We ran r2SCAN on GaCrV3Se8 in R3m and found that its E_above_hull is 0.0 meV atom⁻¹, its atomization energy per atom is 4.03 eV atom⁻¹ and its theoretical density is 5.43 g/cm^3.